Simulation summary

At the r²SCAN+rVV10 level, KNbCl6 (Cc, no. 9) shows a unit cell volume (Z = 4) of 938.6 Å³.
At the r²SCAN+rVV10 level, monoclinic ZnSiO3 pyroxene shows a volume of the unit cell (40 atoms) of 434.8 Å³ and a volume per atom of 10.87 Å³.